Formula  Symmetry  Case  Method  Remark  Result
MgGa₄O₇  C2/c  Mg-site Al  r²SCAN with HSE06 band edges  -  transition level above valence band (+1/0) 4.47 eV; transition level below conduction band (+1/0) 0.04 eV
Hf₂N₂S  P3̄m1  S-on-N antisite defect  HSE06 hybrid DFT  -  transition level above valence band (+1/0) 1.75 eV; transition level below conduction band (+1/0) 0.01 eV
ZnRh₂Se₄  Fd3̄m  vacant Zn site  r²SCAN with HSE06 band edges  further charges may be stable  transition level above valence band (-1/-2) 0.82 eV; transition level below conduction band (-1/-2) 0.51 eV
SrAu₂O₄  I4₁/a  interstitial H  r²SCAN with HSE06 band edges  -  transition level above valence band (+1/0) 2.40 eV; transition level below conduction band (+1/0) 0.85 eV; transition level above valence band (0/-1) 2.44 eV; transition level below conduction band (0/-1) 0.81 eV
PtAs₂  Pa3̄  As-site Si  DD-RSH-CAM  -  transition level above valence band (0/-1) 0.00 eV; transition level below conduction band (0/-1) 0.37 eV
C₂₈H₂₀Br₂HgN₈O₂  P1̄  O-site F  HSE06 hybrid DFT  further charges may be stable  transition level above valence band (+1/0) 0.93 eV; transition level below conduction band (+1/0) 1.57 eV
C₂H₉BKN  P2₁/c  N-site Si  r²SCAN+rVV10 with HSE06 band edges  -  transition level above valence band (+1/0) 1.03 eV; transition level below conduction band (+1/0) 3.99 eV; transition level above valence band (0/-1) 3.64 eV; transition level below conduction band (0/-1) 1.38 eV
orthorhombic CaZrO3  Pnma  Nb on Zr's site  DD-RSH-CAM  -  transition level above valence band (+1/0) 5.00 eV; transition level below conduction band (+1/0) 2.02 eV; transition level above valence band (0/-1) 5.56 eV; transition level below conduction band (0/-1) 1.46 eV; transition level above valence band (-1/-2) 6.29 eV; transition level below conduction band (-1/-2) 0.73 eV
orthorhombic perovskite LaTmO₃  -  La-on-Tm antisite defect  r²SCAN with HSE06 band edges  further charges may be stable; 4f levels left out  transition level above valence band (-3/-4) 5.82 eV; transition level below conduction band (-3/-4) 0.63 eV
Sc₃InS₆  R3  In-site Mg  DD-RSH-CAM  -  transition level above valence band (+1/-1) 0.63 eV; transition level below conduction band (+1/-1) 2.11 eV
hexagonal La₂O₃  P3̄m1  O-Ge pair (Oᵢ–Ge_La)  HSE06 hybrid DFT  the host may rearrange around Ge_La–O_i(-3)  transition level above valence band (-1/-3) 3.69 eV; transition level below conduction band (-1/-3) 1.62 eV
Bi₃InMo₂O₁₂  C2/c  vacant Bi site, Wyck. 4e, frac. coords [0, 0.16, 0.25]  HSE06 hybrid DFT  -  transition level above valence band (+2/+1) 0.18 eV; transition level below conduction band (+2/+1) 3.78 eV; transition level above valence band (+1/0) 1.33 eV; transition level below conduction band (+1/0) 2.63 eV